DFT results

## K2UTiO6 (Fm-3m)
DFT-r2SCAN results
enthalpy of formation: -3.00 eV atom⁻¹